1. RuZn3 (I4/mmm, #139): r2SCAN elastic constant (C11) 209 GPa, elastic constant (C12) 132 GPa, elastic constant (C13) 115 GPa, elastic constant (C33) 226 GPa, elastic constant (C44) 90.6 GPa, elastic constant (C66) 115 GPa
2. Sn5Pb3Si2 (Cm): r2SCAN density of states within about 0.2 eV of the Fermi level 0.101 states/eV per atom
3. RbMoO3(IO3) (Pna21), Ta on Mo's site: r2SCAN with HSE06 band edges zero phonon line (electron capture at charge 0) 2.28 eV, relaxation energy (electron capture at charge 0) 1.18 eV, mean phonon energy (electron capture at charge 0) 52 meV, lower bound on the Huang Rhys factor (electron capture at charge 0) 22.6, classical barrier to nonradiative capture (electron capture at charge 0) 0.26 eV, emission peak if radiative (electron capture at charge 0) 1.10 eV
4. praseodymium oxybromide (P4/nmm, #129), native O interstitial: r2SCAN+rVV10 with HSE06 band edges (remark: further charges may be stable) emission width at 300 K (hole capture at charge -1) 0.73 eV